Computed values

According to DFT-r2SCAN, BaY3InSi2 [Pmmm] has a conventional cell volume of 797.7 Å³ and a number of atoms in the cell of 28.